First-principles data

r²SCAN+D3(BJ) run on monoclinic PtCl₃I (C2/m), (001) plane strained biaxially by -2.4% finished: lowest optical phonon at the zone centre (negative if imaginary) = 59.95 cm⁻¹
r²SCAN+U run on rhombohedral CaFe₂SnO₆ (R3) finished: effective density of valence states at 300 K = 6.4e+20 per cm³, distance to the next valence band of its spin = 0.00 eV, distance to the valence top of the other spin = 0.19 eV
GGA-PBEsol run on rhombohedral Y₂BiTe (R3̄m) finished: elastic constant C13 = 50.79 GPa, elastic constant C33 = 87.74 GPa, elastic constant C44 = 54.00 GPa, Poisson's ratio (Hill average) = 0.277, longitudinal speed of sound in a polycrystal = 3.842 km/s, transverse speed of sound in a polycrystal = 2.135 km/s
r²SCAN+rVV10 run on rhombohedral Ag₂OsCl₆ (R3̄) finished: hole mass (in the ab plane) = 3.1 m_e, hole mass (along c) = 2.2 m_e